{"formula": "Cu2Ag2Au7", "sg": "Imm2, orthorhombic", "xc": "r2SCAN", "Cu–Au nearest-neighbor distance [Å]": 2.58, "Ag–Au nearest-neighbor distance [Å]": 2.75}
{"formula": "TiCoAs", "sg": "Pnma, orthorhombic", "xc": "r2SCAN", "Co–As nearest-neighbor distance [Å]": 2.33, "Ti–As nearest-neighbor distance [Å]": 2.59}
{"formula": "SrCu2Sb2", "sg": "P4/nmm", "xc": "r2SCAN", "Cu–Sb nearest-neighbor distance [Å]": 2.57, "Sr–Sb nearest-neighbor distance [Å]": 3.43}
{"formula": "AgCu2TeSe4", "sg": "I-42m", "xc": "r2SCAN+rVV10", "Cu–Se nearest-neighbor distance [Å]": 2.38, "Ag–Se nearest-neighbor distance [Å]": 2.62, "Te–Se nearest-neighbor distance [Å]": 2.69}
{"formula": "Sr2LaPt4Ga3", "sg": "P-4m2, tetragonal", "xc": "r2SCAN", "Pt–Ga nearest-neighbor distance [Å]": 2.53, "La–Pt nearest-neighbor distance [Å]": 2.85, "Sr–Pt nearest-neighbor distance [Å]": 3.31}
{"formula": "Ca3Ni8Ag", "sg": "R3m", "xc": "r2SCAN", "Ni–Ni nearest-neighbor distance [Å]": 2.46, "Ca–Ni nearest-neighbor distance [Å]": 2.81, "Ni–Ag nearest-neighbor distance [Å]": 2.84}
{"formula": "V7Ga3H2", "sg": "Cmmm, orthorhombic", "xc": "r2SCAN", "V–H nearest-neighbor distance [Å]": 1.84, "V–Ga nearest-neighbor distance [Å]": 2.64}
{"formula": "Ni2Pd4Pt3", "sg": "C2/m", "xc": "r2SCAN", "Ni–Pt nearest-neighbor distance [Å]": 2.61, "Ni–Pd nearest-neighbor distance [Å]": 2.67, "Pd–Pt nearest-neighbor distance [Å]": 2.68, "Pt–Pt nearest-neighbor distance [Å]": 2.68}
{"formula": "Ba3Au2Ge2", "sg": "Immm, orthorhombic", "xc": "r2SCAN", "Ge–Ge nearest-neighbor distance [Å]": 2.38, "Au–Ge nearest-neighbor distance [Å]": 2.91, "Ba–Au nearest-neighbor distance [Å]": 3.38, "Ba–Ge nearest-neighbor distance [Å]": 3.41}
{"formula": "BaSrBiNbO6", "sg": "P222, orthorhombic", "xc": "r2SCAN", "Nb–O nearest-neighbor distance [Å]": 1.94, "Bi–O nearest-neighbor distance [Å]": 2.18, "Sr–O nearest-neighbor distance [Å]": 2.48, "Ba–O nearest-neighbor distance [Å]": 2.74}
{"formula": "Tl3Cu2O4", "sg": "C2/c, monoclinic", "xc": "r2SCAN+U", "Cu–O nearest-neighbor distance [Å]": 1.88, "Tl–O nearest-neighbor distance [Å]": 2.47}
{"formula": "V12AuAl3", "sg": "Pmmm", "xc": "r2SCAN", "V–V nearest-neighbor distance [Å]": 2.31, "V–Al nearest-neighbor distance [Å]": 2.67, "V–Au nearest-neighbor distance [Å]": 2.69}
{"formula": "Ti2Zn3Al3", "sg": "Pmmm", "xc": "r2SCAN", "Ti–Al nearest-neighbor distance [Å]": 2.74, "Zn–Zn nearest-neighbor distance [Å]": 2.74, "Zn–Al nearest-neighbor distance [Å]": 2.75}
{"formula": "Hf2Pd", "sg": "I4/mmm, tetragonal", "xc": "r2SCAN", "Hf–Pd nearest-neighbor distance [Å]": 2.88}
{"formula": "PuO2(SO4)", "sg": "P21/c", "xc": "r2SCAN+U", "S–O nearest-neighbor distance [Å]": 1.47, "Pu–O nearest-neighbor distance [Å]": 1.72}
{"formula": "Y8CTe4S3", "sg": "R-3m, rhombohedral", "xc": "r2SCAN", "Y–C nearest-neighbor distance [Å]": 2.54, "Y–S nearest-neighbor distance [Å]": 2.73, "Y–Te nearest-neighbor distance [Å]": 3.08}
{"formula": "K2Mn3V2O8(OH)2", "sg": "C2/m, monoclinic", "xc": "r2SCAN+U", "O–H nearest-neighbor distance [Å]": 0.97, "V–O nearest-neighbor distance [Å]": 1.68, "Mn–O nearest-neighbor distance [Å]": 2.10, "K–O nearest-neighbor distance [Å]": 2.70}
{"formula": "V6WFe", "sg": "Amm2, orthorhombic", "xc": "r2SCAN", "V–Fe nearest-neighbor distance [Å]": 2.54, "V–V nearest-neighbor distance [Å]": 2.54, "V–W nearest-neighbor distance [Å]": 2.57}
{"formula": "Tl3U2PuS6", "sg": "C2/m, monoclinic", "xc": "r2SCAN+rVV10", "U–S nearest-neighbor distance [Å]": 2.79, "Pu–S nearest-neighbor distance [Å]": 2.81, "Tl–S nearest-neighbor distance [Å]": 3.22}
{"formula": "C7H5F2NO", "sg": "P21/c, monoclinic", "xc": "r2SCAN+rVV10", "H–N nearest-neighbor distance [Å]": 1.01, "C–H nearest-neighbor distance [Å]": 1.08, "C–O nearest-neighbor distance [Å]": 1.24, "C–F nearest-neighbor distance [Å]": 1.35, "C–C nearest-neighbor distance [Å]": 1.38}
{"formula": "LiTlO", "sg": "Pmmn, orthorhombic", "xc": "r2SCAN+rVV10", "Li–O nearest-neighbor distance [Å]": 1.91, "Tl–O nearest-neighbor distance [Å]": 2.37}
{"formula": "Pd8Zn2Al", "sg": "C2/m, monoclinic", "xc": "r2SCAN", "Pd–Al nearest-neighbor distance [Å]": 2.57, "Pd–Zn nearest-neighbor distance [Å]": 2.57}
{"formula": "LiBiP2O7", "sg": "P21, monoclinic", "xc": "r2SCAN", "P–O nearest-neighbor distance [Å]": 1.51, "Li–O nearest-neighbor distance [Å]": 1.91, "Bi–O nearest-neighbor distance [Å]": 2.25}
{"formula": "ZrNbO4", "sg": "C2/m, monoclinic", "xc": "r2SCAN", "Zr–O nearest-neighbor distance [Å]": 1.90, "Nb–O nearest-neighbor distance [Å]": 1.99}
{"formula": "Co3ZnAl4", "sg": "P4/mmm", "xc": "r2SCAN", "Co–Al nearest-neighbor distance [Å]": 2.42, "Zn–Al nearest-neighbor distance [Å]": 2.68}
{"formula": "La2NiRu", "sg": "Amm2, orthorhombic", "xc": "r2SCAN", "Ni–Ru nearest-neighbor distance [Å]": 2.59, "La–Ru nearest-neighbor distance [Å]": 2.93, "La–Ni nearest-neighbor distance [Å]": 2.94}
{"formula": "FePt2Zn", "sg": "P4/mmm, tetragonal", "xc": "r2SCAN", "Fe–Pt nearest-neighbor distance [Å]": 2.67, "Pt–Zn nearest-neighbor distance [Å]": 2.67}
{"formula": "ordered Zr0.75Ti0.25Zn", "sg": "P4/mmm, tetragonal", "xc": "r2SCAN", "Ti–Zn nearest-neighbor distance [Å]": 2.72, "Zr–Zn nearest-neighbor distance [Å]": 2.87}
{"formula": "CsCrI3", "sg": "Pbcn", "xc": "r2SCAN+U+rVV10", "Cr–I nearest-neighbor distance [Å]": 2.78, "Cs–I nearest-neighbor distance [Å]": 3.95}
{"formula": "NiRhAs", "sg": "P4/nmm", "xc": "r2SCAN", "Ni–As nearest-neighbor distance [Å]": 2.36, "Rh–As nearest-neighbor distance [Å]": 2.37}
{"formula": "V4Pt5Au", "sg": "P4/mmm, tetragonal", "xc": "r2SCAN", "V–Pt nearest-neighbor distance [Å]": 2.64, "Au–Au nearest-neighbor distance [Å]": 2.73, "Pt–Pt nearest-neighbor distance [Å]": 2.73}
{"formula": "Nb2Ni2Au", "sg": "P4/mbm, tetragonal", "xc": "r2SCAN", "Ni–Ni nearest-neighbor distance [Å]": 2.40, "Nb–Ni nearest-neighbor distance [Å]": 2.52, "Ni–Au nearest-neighbor distance [Å]": 2.67}